Simulation summary

1. CaScSb [I4/mmm]: SevenNet-0 (machine-learned potential) unit-cell volume (12 atoms) 326.9 Å³
2. HfZr7V6Fe6W4 [R3m, No. 160]: PBEsol unit cell volume (hexagonal axes) 1119 Å³, number of atoms in the cell 72, volume per atom 15.54 Å³